DFT results

Crystal  Space group  System  Functional  Result  measured
tetragonal Ge$_{3}$Si$_{2}$C  I$\bar{4}$m2, No. 119  -  PET-OMAD-S (machine-learned potential)  volume per atom 18 Å3/atom  -
Nb2Fe  I4/mmm  j: 0.2, double counting: fixed, bands: r2scan, kelvin: 600  r2SCAN+DMFT at 600 K with J = 0.2 eV and a fixed double counting, paramagnetic  DMFT spectral gap in the paramagnetic state 0.0 eV; effective mass enhancement from dynamical mean-field theory 1.34; Sommerfeld coefficient γ per formula unit from DMFT 15.4 mJ/(mol K²); maximum persistent local magnetic moment along one axis in the paramagnetic state (DMFT) 0.28 μB; largest instantaneous local magnetic moment along one axis from DMFT 1.65 μB  -
Z-phase CrNbN  -  -  HSE06  theoretical band gap E$_{g}$ 0.0 eV  -
tetragonal Ti$_{3}$Au$_{4}$Sn$_{4}$  I$\bar{4}$2m, No. 121  -  r2SCAN  convex hull distance ΔE$_{hull}$ 0.0 meV per atom; crystal binding energy relative to isolated atoms 4.06 eV atom⁻¹; ρ 9.42 g/cm^3; spin-orbit-corrected formation energy per atom -0.385 eV atom⁻¹  -
orthorhombic VW$_{3}$N$_{4}$  Amm2, No. 38  with the lattice vectors of TaW$_{3}$N$_{4}$  vdW-DF-cx  density of electronic states g(E) within roughly 0.2 eV on either side of the Fermi level 0.534 states/eV per atom  -
orthorhombic SrMgIn  Pnma, No. 62  -  r2SCAN  nearest-neighbour Mg–In distance 2.97 Å; nearest-neighbour Sr–In distance 3.51 Å  -
hexagonal chromium monosulfide (CrS)  P6$_{3}$/mmc, No. 194  -  BEEF-vdW  density of electronic states g(E) within roughly 0.2 eV on either side of the Fermi level 0.858 states/eV per atom; mean carrier speed at the Fermi energy 2.625 10⁵ m/s; largest atomic spin magnetic moment 2.836 μB; magnetocrystalline anisotropy energy (positive for an easy axis) -0.016 meV per atom; magneto-crystalline anisotropy energy (MAE) per volume (positive values favour an easy axis) -0.170 MJ/m³; orbital magnetic moment of the most magnetic element -0.018 μB  CrS (C2/c): ordered moment 3.4 μB (for Cr, 77 K)
monoclinic MnPt$_{2}$Cu$_{6}$  C2/m, No. 12  -  r2SCAN  elastic constant C$_{11}$ 212 GPa; elastic constant C$_{12}$ 160 GPa; elastic constant C$_{13}$ 148 GPa; elastic constant C$_{22}$ 216 GPa; elastic constant C$_{23}$ 150 GPa; elastic constant C$_{33}$ 234 GPa  -
monoclinic Pt$_{2}$SSe$_{2}$Te  Pm, No. 6  antimony-for-tellurium substitution (site 2 of 2), 1 in every 4 substituted  rVV10  substitution energy E$_{sub}$ 0.0 eV  -
double perovskite Sr$_{2}$YSbO$_{6}$  -  antisite strontium on the yttrium sublattice  r2SCAN with HSE06 band edges  number of unpaired electrons per defect of charge +1 0.00; number of unpaired electrons per defect of charge 0 1; number of unpaired electrons per defect of charge -1 0.00  -
tetragonal NdBi$_{2}$O$_{4}$I  P4/mmm, No. 123  T = 600 K  r2SCAN  median group velocity of heat-carrying phonons along the direction of lowest thermal conductivity 1.8 km/s; median τ of heat-carrying phonons along the direction of lowest κ 18 ps  -
orthorhombic Zr$_{2}$RhIrGe$_{2}$  Pmc2$_{1}$, No. 26  -  r2SCAN  L* (CIELAB colour) 75; CIELAB red-green coordinate a* 3; b* coordinate in CIELAB colour space 2; CIELAB chroma C* 3  -
rhombohedral Zr$_{3}$Bi$_{2}$  R$\bar{3}$m, No. 166  with the lattice vectors of Ti$_{3}$Bi$_{2}$  HSE06  density of electronic states g(E) within roughly 0.2 eV on either side of the Fermi level 0.337 states/eV per atom  -
monoclinic Fr$_{2}$Mg$_{2}$S$_{3}$  C2/m, No. 12  -  r2SCAN+rVV10  E(VB) − E(VB−1) 0.33 eV  -
rhombohedral Mn$_{2}$Ti$_{3}$GaS$_{8}$  R$\bar{3}$m, No. 166  with the lattice vectors of Mn$_{2}$Cr$_{3}$GaS$_{8}$  MACE-MPA-0 (machine-learned potential)  isotropic shear modulus μ (Hill approximation) 31.72 GPa; E$_{VRH}$ 84.90 GPa; C11 126.1 GPa; C12 58.26 GPa; C13 68.41 GPa; C33 150.7 GPa  -
MgY2Ni9  R3m  +1.5% biaxial strain in the (10-10) plane, other dimensions held  PBEsol  magnetic moment 0.1 Bohr magnetons per atom  -